Q: What does r2SCAN+rVV10 give for monoclinic K2 Ni1 S4 Ti1 (C2/c)?
A: The formation energy is -1.28 eV/atom.

Task: estimate the rev-vdW-DF2 result for tetragonal Ir1 Ru2 Si3 (P4/mmm).
Answer: formation energy -0.47 eV/atom